First-principles data

hexagonal Cr9Fe3SrO19 (P6_3/mmc, #194) was studied in r2SCAN+U shifted to the HSE06 gap, where its theoretical onset above band gap equals 0.28 eV, its onset of direct absorption at 10 per μm equals 2.48 eV, its direct absorption at 589 nm equals 0.67 per μm and its efficiency of an ideal solar cell 0.5 μm thick by direct absorption equals 20.0 %.

Ba4Hf3PbO12 (P4/mmm) was studied in MACE-MPA-0 (machine-learned potential), where its bulk modulus equals 138 GPa.

Ba4AgIn2 (I4/mmm) was studied in r2SCAN, where its energy above hull equals 67 meV/atom, its cohesive energy equals 2.62 eV/atom and its density equals 4.97 g/cm³.

Within r2SCAN+rVV10, the (10-14) surface plane of rhombohedral ZrSrAs2 (R-3m, #166) (top layer As, then SrZr) is found to have a surface energy of 0.72 J/m2.

Within r2SCAN+U, cubic Cu12Rb14O13 (Pm-3m, #221) is found to have a density of 4.31 g/cm³.

a-Si0.84Sc0.16O1.06N0.57 was studied in r2SCAN (remark: a learned potential made the glass), where its formation energy equals -2.278 eV/atom.

tetragonal Ag2MgSiTe4 (I-42m, #121) (-0.5% uniaxial strain along [110]) was studied in PBEsol, where its mean electron mass equals 0.09 m_e.

AgCu2MgO2(SeO4)2 (P1) was studied in r2SCAN+U, where its nearest neighbours (Se–O) equals 1.61 Å, its nearest neighbours (Cu–O) equals 1.79 Å, its nearest neighbours (Mg–O) equals 1.93 Å and its nearest neighbours (Ag–O) equals 2.25 Å.

Within vdW-DF3-opt1, a (001) film of Zr4NbC4 (about 9 Å thick (on the ordered crystal's own axes), with Ge for the outermost C) is found to have a density of states within about 0.2 eV of the Fermi level of 0.663 states/eV per atom.

Zr on Sc's site in ScAlCO (P63mc) was studied in HSE06, where its transition level above valence band (+1/0) equals 1.98 eV and its transition level below conduction band (+1/0) equals 0.19 eV.

orthorhombic AlPdRbF6 (Pnma, #62) was studied in r2SCAN, where its rms displacement at 298 K (Al, a) equals 0.100 Å, its rms displacement at 298 K (Al, b) equals 0.070 Å, its rms displacement at 298 K (Al, c) equals 0.085 Å, its rms displacement at 298 K (F, a) equals 0.136 Å, its rms displacement at 298 K (F, b) equals 0.135 Å and its rms displacement at 298 K (F, c) equals 0.130 Å.

Within HSE06, an O self-interstitial in a-O60Y40 (remark: this method failed its lab check; a learned potential made the glass; the carrier often lies away from the defect) is found to have a standard deviation over sites of the transition level above valence band (+1/0) of 0.33 eV.

orthorhombic SnTiAg2S4 (Pmn2_1, #31) was studied in r2SCAN, where its isochoric specific heat at 298 K equals 0.362 J/(g K).

orthorhombic ZrCdAg2Se2Te2 (Fmm2, #42) was studied in PET-OMAD-S (machine-learned potential), where its volume equals 29.7 Å³/atom.

Within r2SCAN+rVV10, an I4/mmm VNi3(101)/R-3m AgScO2(0001) stack (remark: this method failed a lab check: work of separation) is found to have a work of separation of 3.43 J/m².

Within r2SCAN+rVV10, a P2_13 CoSi(100)/P4_2/mnm FeGa3(001) stack (remark: this method failed a lab check: work of separation) is found to have a work of separation of 2.73 J/m².

GdScS2I2 (Pmm2) was studied in r2SCAN+rVV10, where its mean Bader basin volume (Gd) equals 16.9 Å³, its mean Bader basin volume (Sc) equals 10.8 Å³, its mean Bader basin volume (S) equals 31.0 Å³ and its mean Bader basin volume (I) equals 51.5 Å³.

Within r2SCAN, CaPdAs2 (Cmcm) is found to have a shear modulus of 17.1 GPa, a Young's modulus of 47.1 GPa, a Poisson ratio of 0.37, a density of 5.83 g/cm³, a hydrostatic bulk modulus of 53.9 GPa and a universal anisotropy index of 23.

Within r2SCAN with HSE06 band edges, a vacant O site in tetragonal HgCu2O4 (I4_1/a, #88) (in equilibrium with the phases into which the crystal would decompose) (remark: further charges may be stable) is found to have a formation energy with Fermi level at valence band top (charge +2) of -0.17 eV, a formation energy with Fermi level at valence band top (charge +1) of 0.34 eV and a formation energy with Fermi level at valence band top (charge 0) of 1.79 eV.

Y2O2(O2) (C2/m) was studied in r2SCAN, where its nearest neighbours (O–O) equals 1.48 Å and its nearest neighbours (Y–O) equals 2.24 Å.

Within HSE06, rhombohedral SnGeO3 (R-3, #148) is found to have a theoretical band gap of 3.57 eV.

orthorhombic InNi2La2 (Cmmm, #65) was studied in r2SCAN, where its reflectance (450 nm) equals 51 %, its reflectance (550 nm) equals 58 %, its reflectance (633 nm) equals 58 % and its reflectance (650 nm) equals 58 %.

rhombohedral ordered Cd0.5Hg0.5Te (R3m, #160) was studied in PET-MAD-S 1.6 (machine-learned potential), where its volume equals 35.4 Å³/atom.

Within r2SCAN+rVV10, orthorhombic RuOF2 (Immm, #71) is found to have a largest spin moment within a sphere of 0.54 μB.